cubic Ca2FeH6 in Fm-3m, no. 225 by r²SCAN -> volume of the conventional unit cell (36 atoms) 341.6 Å³, volume per atom 9.488 Å³
orthorhombic Ga2AlAsSb2 in Imm2, no. 44 by LDA -> volume of the conventional unit cell 311.7 Å³, number of formula units Z 2
hexagonal LaPd2Bi in P6_3/mmc, no. 194 by r²SCAN -> volume of the conventional unit cell 183.8 Å³, number of formula units Z 2
orthorhombic Ba3SrPo4 in Cmmm, no. 65 by r2SCAN+rVV10 -> volume of the conventional unit cell (16 atoms) 706.1 Å³, volume per atom 44.13 Å³
Hf2ZrS2Se4 in C2/m by rVV10 -> volume of the conventional unit cell 448.6 Å³, number of atoms in the cell 18, volume per atom 24.92 Å³
tetragonal ThOTe in P4/nmm, no. 129 by r2SCAN+rVV10 -> volume of the conventional unit cell (Z = 2) 130.3 Å³, volume per atom 21.71 Å³
monoclinic Sr2Al2O5 in C2/c, no. 15 by r²SCAN -> volume of the conventional unit cell (Z = 4) 488.5 Å³
3R-NbS2 by r2SCAN+rVV10 -> volume of the conventional unit cell (hexagonal axes) 177.6 Å³, number of formula units Z 3
monoclinic Cd5HgSTe5 in Cm, no. 8 by PET-OMat-S (machine-learned potential) -> volume of the conventional unit cell 829.8 Å³, number of atoms in the cell 24
rhombohedral NbSTe in R3m, no. 160 by vdW-DF-C09 -> volume of the conventional unit cell (hexagonal axes) 201.8 Å³, number of atoms in the cell 9
rock-salt NaCl in Fm-3m by r²SCAN -> volume of the conventional unit cell (Z = 4) 174.3 Å³
Ba2CoRhGa6 in R-3m by r²SCAN -> volume of the conventional unit cell (hexagonal axes) 633.9 Å³, number of atoms in the cell 30
triclinic C2ClNO in P-1, no. 2 by r2SCAN+D3(BJ)-ATM -> volume of the conventional unit cell (Z = 2) 174.6 Å³
trigonal Ta2MoO6 in P-31m, no. 162 by r2SCAN+U -> volume of the conventional unit cell (Z = 1) 107.2 Å³
trigonal Cd2SeTe in P3m1, no. 156 by r²SCAN -> volume of the conventional unit cell 128.0 Å³, number of formula units Z 1
cubic TiGeO4 in F-43m, no. 216 by r²SCAN -> volume of the conventional unit cell (24 atoms) 541.0 Å³
antifluorite Li2Se by BEEF-vdW -> volume of the conventional unit cell (12 atoms) 218.2 Å³
NbV4Ni in F-43m by optPBE-vdW -> volume of the conventional unit cell (24 atoms) 342.4 Å³, volume per atom 14.27 Å³
Er2Sn2O7 pyrochlore by r2SCAN+rVV10 -> volume of the conventional unit cell 1096 Å³, number of formula units Z 8
tetragonal Hf4MoN4 in I4/m, no. 87 by PET-MAD-S 1.6 (machine-learned potential) -> volume of the conventional unit cell 222.6 Å³, number of atoms in the cell 18, volume per atom 12.37 Å³
tetragonal Sr2Pt4AgIn3 in P-4m2, no. 115 by r²SCAN -> volume of the conventional unit cell 223.9 Å³, number of formula units Z 1
K4PbO3 in P-1 by r²SCAN -> volume of the conventional unit cell 365.0 Å³, number of formula units Z 2
trigonal Mg2ZnO3 in P-3m1, no. 164 by GGA-PBEsol -> volume of the conventional unit cell (Z = 2) 133.6 Å³
rhombohedral Ge3Si3N8 in R-3m, no. 166 by revPBE -> volume of the conventional unit cell (hexagonal axes) 394.7 Å³, number of formula units Z 3